{"compound": "SrHf2S4", "space_group": "Cmcm, orthorhombic", "method": "HSE06", "theoretical band gap with spin-orbit coupling [eV]": 0.00}
{"compound": "Cs2Y2Bi2S", "space_group": "I4/mmm, tetragonal", "method": "r²SCAN+rVV10", "theoretical band gap with spin-orbit coupling [eV]": 0.00}
{"compound": "La2NiRhSn4", "space_group": "Amm2", "method": "r²SCAN", "theoretical band gap with spin-orbit coupling [eV]": 0.00}
{"compound": "Zn0.875Mg0.125Al2O4", "space_group": "Fd-3m, cubic", "system": "statistically disordered mixed crystal", "method": "HSE06", "theoretical band gap with spin-orbit coupling [eV]": 6.10, "theoretical gap bowing [eV]": 0.35}
{"compound": "CuAl0.875Ga0.125Se2", "space_group": "I-42d", "system": "random alloy", "method": "HSE06", "theoretical band gap with spin-orbit coupling [eV]": 2.09, "theoretical gap bowing [eV]": 0.53}
{"compound": "TaVGeC", "space_group": "P-6m2, hexagonal", "method": "r²SCAN", "theoretical band gap with spin-orbit coupling [eV]": 0.00}
{"compound": "HfCoRuIn", "space_group": "F-43m, cubic", "method": "r²SCAN", "theoretical band gap with spin-orbit coupling [eV]": 0.00}
{"compound": "Cd8Te7Se", "space_group": "F-43m, cubic", "method": "HSE06", "theoretical band gap with spin-orbit coupling [eV]": 1.11}
{"compound": "Cs3SrPu2Br9", "space_group": "P-3m1", "method": "r²SCAN+rVV10", "theoretical band gap with spin-orbit coupling [eV]": 0.00}
{"compound": "ZnSn0.25Si0.75As2", "space_group": "I-42d, tetragonal", "system": "statistically disordered mixed crystal", "method": "HSE06", "theoretical band gap with spin-orbit coupling [eV]": 1.65}